First-principles data

Crystal	Symmetry	System	Theory	Remark	Result	experimental value
CNTiW	Amm2	-	SevenNet-0 (machine-learned potential)	-	shear modulus (Hill average) 104.6 GPa; Young's modulus (Hill average) 276.9 GPa; Poisson's ratio (Hill average) 0.323; longitudinal speed of sound in a polycrystal 6.241 km/s; transverse speed of sound in a polycrystal 3.191 km/s; elastic Debye temperature 487.4 K	-
CaLaY2Fe	P4/mmm	-	DFT (r2SCAN)	-	nearest neighbours (La–Fe) 2.72 Å; nearest neighbours (Y–Fe) 2.74 Å; nearest neighbours (Ca–Y) 3.86 Å	-
O$_{4}$SeSn	Ima2	-	DFT (r2SCAN)	-	shear modulus 32.3 GPa; Young's modulus 82.6 GPa; Poisson ratio 0.28; density 4.99 g/cm³; hydrostatic bulk modulus 55.7 GPa; universal anisotropy index 2.1	-
AlCu$_{3}$Ge$_{4}$La$_{2}$	P$\bar{4}$m2	-	DFT (r2SCAN)	-	calculated band gap 0.00 eV	-
Cu2S	Imm2	-	DFT (r2SCAN)	-	field gradient Vzz (Cu) 6.31 ×10²¹ V/m²; field gradient's asymmetry (Cu) 0.67; quadrupole coupling size (Cu) 33.6 MHz; highest NQR line (Cu) 18.0 MHz; field gradient Vzz (S) -3.73 ×10²¹ V/m²; field gradient's asymmetry (S) 0.77	-
cadmium metastannate	Pnma	-	DFT (r2SCAN)	-	energy above hull 9 meV/atom; cohesive energy 4.21 eV/atom; density 7.65 g/cm³; formation energy with spin-orbit coupling -1.630 eV/atom	density = 7.615 g/cm³ (perovskite type, X-ray cell volume)
Ba$_{2}$Ge	Pnma	substitutional carbon on the germanium site, in the growth that favours it most	r2SCAN with HSE06 band edges	further charges may be stable	formation energy with Fermi level at valence band top (charge +3) 2.16 eV; formation energy with Fermi level at valence band top (charge +2) 1.82 eV; formation energy with Fermi level at valence band top (charge +1) 1.85 eV	-
AsLa$_{6}$Sb$_{3}$Se$_{2}$	C2/m	-	r2SCAN+rVV10	-	elastic constant (C44) 66.6 GPa; elastic constant (C55) 29.4 GPa; elastic constant (C66) 26.9 GPa; elastic constant (C15) 18.7 GPa; elastic constant (C25) -9.9 GPa; elastic constant (C35) -7.9 GPa	-
kesterite Ag$_{2}$GeS$_{4}$Zn	-	-	DFT (LDA)	doubtful: it includes the strain energy of another functional's geometry	formation energy -0.44 eV/atom	Ag2GeS4Zn (phase not stated): formation enthalpy = -449.2 kJ/mol (298 K)
NiAs-type scandium monotelluride(11$\bar{2}$0)	-	18.2 Å film	DFT (PBEsol)	-	calculated band gap 0.00 eV	-
Fe$_{8}$Mo$_{3}$Ta	P3m1	-	DFT (r2SCAN)	-	elastic constant (C11) 363 GPa; elastic constant (C12) 130 GPa; elastic constant (C13) 121 GPa; elastic constant (C33) 369 GPa; elastic constant (C44) 101 GPa; elastic constant (C14) 2.3 GPa	-
Cr$_{4}$S$_{3}$Se$_{3}$	R3	-	r2SCAN and PBEsol+U	-	electronic permittivity 18.6; ionic permittivity 3.84; refractive index 4.31; birefringence 0.119; reflectance below the gap 0.389; electronic polarisability 38.1 Å³ per formula unit	-